DFT results

r2SCAN gives ZnInSn (P4/nmm) a unit cell volume of 144.8 Å³ and a number of formula units Z of 2.

HSE06+D3(BJ) predicts that AlGa3Se4F4 (P3m1) has a unit cell volume (12 atoms) of 252.7 Å³ and a volume per atom of 21.05 Å³.

rVV10 gives Nb2MoSe6 (C2/m) a unit cell volume of 407.6 Å³ and a number of atoms in the cell of 18.

HSEsol gives Cu16OsMo7O32 (P1) a unit cell volume (Z = 1) of 734.2 Å³.

LDA gives Ti2Ni (I4/mmm) a unit cell volume (Z = 2) of 81.82 Å³.

r2SCAN gives calcium superoxide (Ca(O2)2) (C2/m) a unit cell volume (Z = 2) of 128.6 Å³.

HSE06+D3(BJ) predicts that HfZrTaSe6 (Cm) has a unit cell volume of 401.9 Å³ and a number of atoms in the cell of 18.

r2SCAN predicts that BiMgZnO2(AsO4) (P21/m) has a unit cell volume of 520.4 Å³ and a number of formula units Z of 4.

r2SCAN predicts that Ga2ZrO3 (P21/c) has a unit cell volume (72 atoms) of 971.3 Å³.

r2SCAN predicts that Fe5PtNi4 (P4/mmm) has a unit cell volume (10 atoms) of 117.9 Å³ and a volume per atom of 11.79 Å³.

EAM (force field) predicts that CoPtNi (P3m1) has a unit cell volume of 36.64 Å³ and a number of atoms in the cell of 3.

r2SCAN predicts that TaCu2 (I4/mmm) has a unit cell volume (Z = 2) of 82.13 Å³.